First-principles data

non-crystalline aluminum silicon boron oxynitride (Si/(Al+Si+B) = 0.32, B/(Al+Si+B) = 0.05, N/(N+O) = 0.33)
functional: r2SCAN+rVV10
remark: a learned potential made the glass; this method failed its lab check; its conductivities tend to be low
Allen-Feldman thermal conductivity at 100 K: 0.509 W/(m K)
Allen-Feldman thermal conductivity at 150 K: 0.798 W/(m K)
Allen-Feldman thermal conductivity at 200 K: 1.02 W/(m K)
Allen-Feldman thermal conductivity at 250 K: 1.18 W/(m K)
Allen-Feldman thermal conductivity at 400 K: 1.45 W/(m K)
Allen-Feldman thermal conductivity at 500 K: 1.55 W/(m K)

non-crystalline Sb<sub>0.38</sub>Te<sub>0.23</sub>Ge<sub>0.2</sub>Se<sub>0.19</sub>
functional: r2SCAN+rVV10
remark: a learned potential made the glass; this method failed its lab check; its conductivities tend to be low
Allen-Feldman thermal conductivity at 100 K: 0.146 W/(m K)
Allen-Feldman thermal conductivity at 150 K: 0.152 W/(m K)
Allen-Feldman thermal conductivity at 200 K: 0.155 W/(m K)
Allen-Feldman thermal conductivity at 250 K: 0.156 W/(m K)
Allen-Feldman thermal conductivity at 400 K: 0.157 W/(m K)
Allen-Feldman thermal conductivity at 500 K: 0.158 W/(m K)

non-crystalline Si-N (42 at.% N, balance Si, ρ = 2.717 g/cm³)
functional: r2SCAN+rVV10
remark: a learned potential made the glass; this method failed its lab check; its conductivities tend to be low
Allen-Feldman thermal conductivity at 600 K: 1.22 W/(m K)

amorphous Sn44Al30Si14In12 oxide
functional: r2SCAN+rVV10
remark: a learned potential made the glass; this method failed its lab check; its conductivities tend to be low
Allen-Feldman thermal conductivity at 600 K: 0.937 W/(m K)

non-crystalline Hf<sub>0.53</sub>Ti<sub>0.25</sub>Si<sub>0.22</sub>O<sub>2</sub>
functional: r2SCAN+rVV10
remark: a learned potential made the glass; this method failed its lab check; its conductivities tend to be low
Allen-Feldman thermal conductivity at 100 K: 0.362 W/(m K)
Allen-Feldman thermal conductivity at 150 K: 0.511 W/(m K)
Allen-Feldman thermal conductivity at 200 K: 0.625 W/(m K)
Allen-Feldman thermal conductivity at 250 K: 0.710 W/(m K)
Allen-Feldman thermal conductivity at 400 K: 0.855 W/(m K)
Allen-Feldman thermal conductivity at 500 K: 0.903 W/(m K)

non-crystalline Ta<sub>0.64</sub>Si<sub>0.36</sub>O<sub>2.32</sub>
functional: r2SCAN+rVV10
remark: a learned potential made the glass; this method failed its lab check; its conductivities tend to be low
Allen-Feldman thermal conductivity at 600 K: 0.722 W/(m K)

amorphous Ge49Te33Se18
functional: r2SCAN+rVV10
remark: a learned potential made the glass; this method failed its lab check; its conductivities tend to be low
Allen-Feldman thermal conductivity at 100 K: 0.166 W/(m K)
Allen-Feldman thermal conductivity at 150 K: 0.175 W/(m K)
Allen-Feldman thermal conductivity at 200 K: 0.179 W/(m K)
Allen-Feldman thermal conductivity at 250 K: 0.180 W/(m K)
Allen-Feldman thermal conductivity at 400 K: 0.182 W/(m K)
Allen-Feldman thermal conductivity at 500 K: 0.183 W/(m K)

non-crystalline In<sub>0.54</sub>Sn<sub>0.24</sub>Zn<sub>0.14</sub>Si<sub>0.08</sub>O<sub>1.59</sub>
functional: r2SCAN+rVV10
remark: a learned potential made the glass; this method failed its lab check; its conductivities tend to be low
Allen-Feldman thermal conductivity at 600 K: 0.823 W/(m K)

non-crystalline Ge<sub>0.35</sub>As<sub>0.33</sub>Se<sub>0.32</sub>
functional: r2SCAN+rVV10
remark: a learned potential made the glass; this method failed its lab check; its conductivities tend to be low
Allen-Feldman thermal conductivity at 600 K: 0.198 W/(m K)

non-crystalline Si<sub>0.74</sub>Y<sub>0.15</sub>Ge<sub>0.11</sub>O<sub>1.93</sub>
functional: r2SCAN+rVV10
remark: a learned potential made the glass; this method failed its lab check; its conductivities tend to be low
Allen-Feldman thermal conductivity at 600 K: 0.902 W/(m K)

non-crystalline O-Zn-Sn (28.6 at.% Zn and 14.3 at.% Sn, balance O)
functional: r2SCAN+rVV10
remark: a learned potential made the glass; this method failed its lab check; its conductivities tend to be low
Allen-Feldman thermal conductivity at 600 K: 0.906 W/(m K)

non-crystalline boron-nitrogen-hydrogen (46 at.% B, 46 at.% N and 8 at.% H, ρ = 2.595 g/cm³)
functional: r2SCAN+rVV10
remark: a learned potential made the glass; this method failed its lab check; its conductivities tend to be low
Allen-Feldman thermal conductivity at 100 K: 0.442 W/(m K)
Allen-Feldman thermal conductivity at 150 K: 0.794 W/(m K)
Allen-Feldman thermal conductivity at 200 K: 1.15 W/(m K)
Allen-Feldman thermal conductivity at 250 K: 1.46 W/(m K)
Allen-Feldman thermal conductivity at 400 K: 2.15 W/(m K)
Allen-Feldman thermal conductivity at 500 K: 2.43 W/(m K)

non-crystalline Hf<sub>0.76</sub>Al<sub>0.16</sub>Ti<sub>0.08</sub>O<sub>1.92</sub>
functional: r2SCAN+rVV10
remark: a learned potential made the glass; this method failed its lab check; its conductivities tend to be low
Allen-Feldman thermal conductivity at 100 K: 0.390 W/(m K)
Allen-Feldman thermal conductivity at 150 K: 0.553 W/(m K)
Allen-Feldman thermal conductivity at 200 K: 0.681 W/(m K)
Allen-Feldman thermal conductivity at 250 K: 0.776 W/(m K)
Allen-Feldman thermal conductivity at 400 K: 0.933 W/(m K)
Allen-Feldman thermal conductivity at 500 K: 0.983 W/(m K)

non-crystalline aluminum hafnium silicon oxynitride (Hf/(Al+Hf+Si) = 0.38, Si/(Al+Hf+Si) = 0.1, N/(N+O) = 0.5)
functional: r2SCAN+rVV10
remark: a learned potential made the glass; this method failed its lab check; its conductivities tend to be low
Allen-Feldman thermal conductivity at 100 K: 0.341 W/(m K)
Allen-Feldman thermal conductivity at 150 K: 0.512 W/(m K)
Allen-Feldman thermal conductivity at 200 K: 0.651 W/(m K)
Allen-Feldman thermal conductivity at 250 K: 0.758 W/(m K)
Allen-Feldman thermal conductivity at 400 K: 0.944 W/(m K)
Allen-Feldman thermal conductivity at 500 K: 1.01 W/(m K)

non-crystalline boron-nitrogen-hydrogen (49 at.% B, 21 at.% N and 30 at.% H, ρ = 2.272 g/cm³)
functional: r2SCAN+rVV10
remark: a learned potential made the glass; this method failed its lab check; its conductivities tend to be low
Allen-Feldman thermal conductivity at 100 K: 0.421 W/(m K)
Allen-Feldman thermal conductivity at 150 K: 0.710 W/(m K)
Allen-Feldman thermal conductivity at 200 K: 0.969 W/(m K)
Allen-Feldman thermal conductivity at 250 K: 1.19 W/(m K)
Allen-Feldman thermal conductivity at 400 K: 1.62 W/(m K)
Allen-Feldman thermal conductivity at 500 K: 1.79 W/(m K)

non-crystalline O-Li-Nb (20 at.% Li and 20 at.% Nb, balance O)
functional: r2SCAN+rVV10
remark: a learned potential made the glass; this method failed its lab check; its conductivities tend to be low
Allen-Feldman thermal conductivity at 600 K: 0.958 W/(m K)

non-crystalline aluminum hafnium silicon oxynitride (Hf/(Al+Hf+Si) = 0.17, Si/(Al+Hf+Si) = 0.07, N/(N+O) = 0.08)
functional: r2SCAN+rVV10
remark: a learned potential made the glass; this method failed its lab check; its conductivities tend to be low
Allen-Feldman thermal conductivity at 600 K: 1.39 W/(m K)

non-crystalline Te<sub>0.47</sub>Sb<sub>0.3</sub>Ga<sub>0.23</sub>
functional: r2SCAN+rVV10
remark: a learned potential made the glass; this method failed its lab check; its conductivities tend to be low
Allen-Feldman thermal conductivity at 100 K: 0.140 W/(m K)
Allen-Feldman thermal conductivity at 150 K: 0.145 W/(m K)
Allen-Feldman thermal conductivity at 200 K: 0.148 W/(m K)
Allen-Feldman thermal conductivity at 250 K: 0.149 W/(m K)
Allen-Feldman thermal conductivity at 400 K: 0.150 W/(m K)
Allen-Feldman thermal conductivity at 500 K: 0.150 W/(m K)

non-crystalline Si<sub>0.34</sub>Ti<sub>0.07</sub>Te<sub>0.59</sub>O<sub>2</sub>
functional: r2SCAN+rVV10
remark: a learned potential made the glass; this method failed its lab check; its conductivities tend to be low
Allen-Feldman thermal conductivity at 600 K: 0.655 W/(m K)

non-crystalline Al<sub>0.52</sub>P<sub>0.27</sub>B<sub>0.21</sub>O<sub>1.77</sub>
functional: r2SCAN+rVV10
remark: a learned potential made the glass; this method failed its lab check; its conductivities tend to be low
Allen-Feldman thermal conductivity at 600 K: 1.00 W/(m K)

non-crystalline S<sub>0.65</sub>Ge<sub>0.35</sub>
functional: r2SCAN+rVV10
remark: a learned potential made the glass; this method failed its lab check; its conductivities tend to be low
Allen-Feldman thermal conductivity at 100 K: 0.180 W/(m K)
Allen-Feldman thermal conductivity at 150 K: 0.204 W/(m K)
Allen-Feldman thermal conductivity at 200 K: 0.218 W/(m K)
Allen-Feldman thermal conductivity at 250 K: 0.227 W/(m K)
Allen-Feldman thermal conductivity at 400 K: 0.238 W/(m K)
Allen-Feldman thermal conductivity at 500 K: 0.241 W/(m K)

non-crystalline Al<sub>0.78</sub>Si<sub>0.17</sub>Sr<sub>0.05</sub>O<sub>1.56</sub>
functional: r2SCAN+rVV10
remark: a learned potential made the glass; this method failed its lab check; its conductivities tend to be low
Allen-Feldman thermal conductivity at 600 K: 1.52 W/(m K)

non-crystalline silicon zirconium lanthanum oxynitride (Zr/(Si+Zr+La) = 0.19, La/(Si+Zr+La) = 0.15, N/(N+O) = 0.31)
functional: r2SCAN+rVV10
remark: a learned potential made the glass; this method failed its lab check; its conductivities tend to be low
Allen-Feldman thermal conductivity at 600 K: 0.961 W/(m K)

non-crystalline Zn<sub>0.64</sub>Sn<sub>0.31</sub>Ga<sub>0.05</sub>O<sub>1.33</sub>
functional: r2SCAN+rVV10
remark: a learned potential made the glass; this method failed its lab check; its conductivities tend to be low
Allen-Feldman thermal conductivity at 100 K: 0.471 W/(m K)
Allen-Feldman thermal conductivity at 150 K: 0.615 W/(m K)
Allen-Feldman thermal conductivity at 200 K: 0.712 W/(m K)
Allen-Feldman thermal conductivity at 250 K: 0.779 W/(m K)
Allen-Feldman thermal conductivity at 400 K: 0.880 W/(m K)
Allen-Feldman thermal conductivity at 500 K: 0.910 W/(m K)

non-crystalline silicon-nitrogen-hydrogen (65 at.% Si, 25 at.% N and 10 at.% H, ρ = 2.596 g/cm³)
functional: r2SCAN+rVV10
remark: a learned potential made the glass; this method failed its lab check; its conductivities tend to be low
Allen-Feldman thermal conductivity at 600 K: 0.911 W/(m K)

amorphous Ti39Hf37Zr24 oxide
functional: r2SCAN+rVV10
remark: a learned potential made the glass; this method failed its lab check; its conductivities tend to be low
Allen-Feldman thermal conductivity at 600 K: 1.09 W/(m K)

non-crystalline Se<sub>0.69</sub>Ge<sub>0.26</sub>Te<sub>0.05</sub>
functional: r2SCAN+rVV10
remark: a learned potential made the glass; this method failed its lab check; its conductivities tend to be low
Allen-Feldman thermal conductivity at 100 K: 0.119 W/(m K)
Allen-Feldman thermal conductivity at 150 K: 0.128 W/(m K)
Allen-Feldman thermal conductivity at 200 K: 0.132 W/(m K)
Allen-Feldman thermal conductivity at 250 K: 0.134 W/(m K)
Allen-Feldman thermal conductivity at 400 K: 0.136 W/(m K)
Allen-Feldman thermal conductivity at 500 K: 0.137 W/(m K)

non-crystalline Se<sub>0.67</sub>S<sub>0.24</sub>Ge<sub>0.09</sub>
functional: r2SCAN+rVV10
remark: a learned potential made the glass; this method failed its lab check; its conductivities tend to be low
Allen-Feldman thermal conductivity at 600 K: 0.124 W/(m K)

amorphous Ge46S54
functional: r2SCAN+rVV10
remark: a learned potential made the glass; this method failed its lab check; its conductivities tend to be low
Allen-Feldman thermal conductivity at 100 K: 0.202 W/(m K)
Allen-Feldman thermal conductivity at 150 K: 0.227 W/(m K)
Allen-Feldman thermal conductivity at 200 K: 0.239 W/(m K)
Allen-Feldman thermal conductivity at 250 K: 0.245 W/(m K)
Allen-Feldman thermal conductivity at 400 K: 0.253 W/(m K)
Allen-Feldman thermal conductivity at 500 K: 0.255 W/(m K)

amorphous Si55H45 at 2.042 g/cm³
functional: r2SCAN+rVV10
remark: a learned potential made the glass; this method failed its lab check; its conductivities tend to be low
Allen-Feldman thermal conductivity at 600 K: 0.611 W/(m K)

amorphous Sb36Ge31Se33
functional: r2SCAN+rVV10
remark: a learned potential made the glass; this method failed its lab check; its conductivities tend to be low
Allen-Feldman thermal conductivity at 100 K: 0.159 W/(m K)
Allen-Feldman thermal conductivity at 150 K: 0.167 W/(m K)
Allen-Feldman thermal conductivity at 200 K: 0.171 W/(m K)
Allen-Feldman thermal conductivity at 250 K: 0.172 W/(m K)
Allen-Feldman thermal conductivity at 400 K: 0.174 W/(m K)
Allen-Feldman thermal conductivity at 500 K: 0.174 W/(m K)

amorphous Si50Al29B21 oxide
functional: r2SCAN+rVV10
remark: a learned potential made the glass; this method failed its lab check; its conductivities tend to be low
Allen-Feldman thermal conductivity at 600 K: 0.974 W/(m K)